CsTi2Cl7 in P2/c, at 300 K | r2SCAN+U+rVV10 | κL along a 0.63 W/(m K) | κL,b 1.2 W/(m K) | lattice thermal conductivity κl in the c direction 1.1 W/(m K)